compound & symmetry & method & result \\
\hline
AgPO$_2$ & Pm & rev-vdW-DF2 & unit-cell volume (Z = 1) 61.73 Å³; volume per atom 15.43 Å³ \\
PtCdIn & F$\bar{4}$3m & r²SCAN & volume of the unit cell (12 atoms) 260.6 Å³; volume per atom 21.72 Å³ \\
MgBi4O8 & P-1 & GGA-PBEsol & cell volume (Z = 1) 196.2 Å³ \\
rock salt gadolinium arsenide & - & GGA-PBE & cell volume (8 atoms) 204.6 Å³ \\